r²SCAN+rVV10 run on PbSbO2Cl [Cmcm] finished: formation enthalpy = -1.51 eV atom⁻¹
PET-OMAD-S (machine-learned potential) run on NaScZn4N4 [P2/m] finished: formation enthalpy = -0.39 eV atom⁻¹
LDA run on A15 Mo3Ge [Pm-3n, cubic] finished: formation enthalpy = -0.22 eV atom⁻¹; vs observed: formation enthalpy -21 kJ/mol
PW91 run on Ca1 Mg1 O2 [R-3m, rhombohedral] (remark: doubtful: it includes the strain energy of another functional's geometry) finished: formation enthalpy = -2.79 eV atom⁻¹
r²SCAN run on B2 S2 Se2 Sr1 [Cc, monoclinic] finished: formation enthalpy = -0.96 eV atom⁻¹
r²SCAN+rVV10 run on Ba4 Bi1 N1 Te1 [I4mm, tetragonal] finished: formation enthalpy = -1.33 eV atom⁻¹
r²SCAN run on Mn1 Ni8 Y3 [R-3m, rhombohedral] finished: formation enthalpy = -0.31 eV atom⁻¹
r²SCAN run on C1 I1 La2 [P63/mmc, hexagonal] finished: formation enthalpy = -0.91 eV atom⁻¹
r²SCAN+rVV10 run on B1 Cl2 Hf2 [P63/mmc, hexagonal] finished: formation enthalpy = -1.29 eV atom⁻¹
r²SCAN run on B1 Co6 Hf1 P3 [P-6m2, hexagonal] finished: formation enthalpy = -0.55 eV atom⁻¹
r²SCAN+U run on Tl2CoVCl6 [Fm-3m] finished: formation enthalpy = -1.26 eV atom⁻¹
HSE06 run on Cu2 Li1 Na1 Te2 [R3m, rhombohedral] finished: formation enthalpy = -0.64 eV atom⁻¹